DFT results

gallium nitride, Ge_Ga–Sn_Ga / HSE06 (remark: shallow levels aren't counted) / only stable charge 2 e